formula	space group	system	theory	remark	result
KCuSe2	Pmmm	-	rev-vdW-DF2	-	formation energy -0.56 eV per atom
divanadium trisulfate (V₂(SO₄)₃)	C2/c, #15	-	r²SCAN+U and HSE06	-	electronic permittivity 3.13; ionic permittivity 5.73; refractive index 1.77; birefringence 0.061; reflectance below the gap 0.077; electronic polarisability 19.8 Å³ per formula unit
Sc₄N₂S₃	C2/m, #12	T = 600 K	r2SCAN meta-GGA	-	lattice thermal conductivity within one 100 nm grain (a) 2.6 W/(m K); lattice thermal conductivity within one 100 nm grain (b) 4.8 W/(m K); lattice thermal conductivity within one 100 nm grain (c) 2.7 W/(m K)
Hf₄Ca₃SrO₁₂	Pm, #6	N_O defect, direct coordinates 0.69 0.31 0.66, Wyckoff symbol 2c	r²SCAN with HSE06 band edges	further charges may be stable	zero phonon line (electron capture at charge 0) 3.81 eV; relaxation energy (electron capture at charge 0) 1.27 eV; mean phonon energy (electron capture at charge 0) 52 meV; lower bound on the Huang Rhys factor (electron capture at charge 0) 24.5; emission peak if radiative (electron capture at charge 0) 2.54 eV
γ′-GaNi₃	-	(111) face	r2SCAN meta-GGA	-	surface energy 1.82 J/m²
film of Pnma PtSi(100) on 4H SiC(0001)A	-	-	r²SCAN+rVV10	-	shortest distance across 1.86 Å; interface dipole 1.26 eV
dibismuth tetroxide (BiO₂)	C2/c, #15	-	r2SCAN meta-GGA	-	shear modulus 45.8 GPa; Young's modulus 115 GPa; Poisson ratio 0.26; density 9.34 g/cm³; hydrostatic bulk modulus 69.2 GPa; universal anisotropy index 1.9
SrFeC₂O₆	P-1, #2	-	r²SCAN+U	-	energy above hull 22 meV/atom; density 3.69 g/cm³